P-3m1 CaMg2Sb2 (10-11) covered by F-43m ScPtSb (100); r2SCAN+rVV10; work of separation 1.17 J/m²; shortest distance across 2.62 Å; interface dipole 0.85 eV